Calculations on TiSc2GeC2 [P63/mmc] with r2SCAN yield a unit cell volume (12 atoms) of 170.6 Å³ and a volume per atom of 14.22 Å³.
With PET-OMat-S+D3(BJ) (machine-learned potential), we obtain for MgB2I8 [P-3m1] a unit cell volume (11 atoms) of 425.4 Å³.
With HSE06, we obtain for Mo6CuLi11O24 [P1] a unit cell volume (Z = 1) of 575.4 Å³.
With LDA, we obtain for HfMgN2 [I41/amd] a unit-cell volume of 171.7 Å³, a number of formula units Z of 4 and a volume per atom of 10.73 Å³.
Calculations on PuFr2O2Cl4 [C2/m] with r2SCAN+U yield a unit cell volume of 563.4 Å³, a number of atoms in the cell of 18 and a volume per atom of 31.30 Å³.
Calculations on CuCrO2 (cuprous chromite) [C2/m] with MACE-MPA-0 (machine-learned potential) (remark: doubtful) yield a unit cell volume (Z = 2) of 92.57 Å³ and a volume per atom of 11.57 Å³.
Calculations on fcc copper with r2SCAN+SOC yield a unit cell volume (4 atoms) of 45.93 Å³ and a volume per atom of 11.48 Å³.
Calculations on AlIn4Sb4As [Imm2] with PBE yield a cell volume of 675.1 Å³ and a number of formula units Z of 2.
With r2SCAN+rVV10, we obtain for K2AuAsI6 [R3] a volume of the unit cell (hexagonal axes) of 1156 Å³, a number of atoms in the cell of 30 and a volume per atom of 38.52 Å³.
With PBE, we obtain for NbWO4 [P-421m] a conventional cell volume of 140.0 Å³ and a number of atoms in the cell of 12.
With PBEsol, we obtain for HfCrN [P4/nmm] a volume of the unit cell (6 atoms) of 69.69 Å³.
With HSE06, we obtain for NbVRh2Pt2Zn2 [C222] a cell volume V (16 atoms) of 230.2 Å³.
With r2SCAN, we obtain for CaB2GeO6 [R-3] a cell volume (hexagonal axes) of 301.6 Å³ and a number of atoms in the cell of 30.
With r2SCAN, we obtain for BeHgF4 [Pmn21] a volume of the conventional unit cell of 147.8 Å³, a number of formula units Z of 2 and a volume per atom of 12.32 Å³.
Calculations on L12 TiIr3 [Pm-3m] with LDA yield a conventional cell volume of 55.08 Å³, a number of formula units Z of 1 and a volume per atom of 13.77 Å³.
Calculations on ZnMn [Pm-3m] with BLYP yield a cell volume V (2 atoms) of 28.48 Å³ and a volume per atom of 14.24 Å³.
With HSEsol, we obtain for SnPt35S36 [Pmm2] a unit-cell volume of 1320 Å³ and a number of formula units Z of 1.
With PBE+D3, we obtain for BiInSb6Te12 [Pm] a unit cell volume (20 atoms) of 662.0 Å³.
Calculations on LaIrZn [P-6m2] with r2SCAN yield a unit cell volume (3 atoms) of 65.94 Å³ and a volume per atom of 21.98 Å³.
With vdW-DF3-opt2, we obtain for Al2Ga2As3Sb [Cmm2] a conventional cell volume of 392.2 Å³, a number of formula units Z of 2 and a volume per atom of 24.52 Å³.
Calculations on Co3MnY2 [R-3m] with PET-OMat-S (machine-learned potential) yield a cell volume V (hexagonal axes, 18 atoms) of 279.4 Å³.
Calculations on Li3Ni4MnO8 [R-3m] with r2SCAN yield a conventional cell volume (hexagonal axes) of 405.6 Å³ and a number of atoms in the cell of 48.
With SevenNet-l3i5+D3(BJ) (machine-learned potential), we obtain for HgAgPTe4 [Pc] a volume of the conventional unit cell of 410.8 Å³ and a number of formula units Z of 2.
Calculations on V2C [Pbcn] with LDA yield a volume of the conventional unit cell (Z = 4) of 124.4 Å³.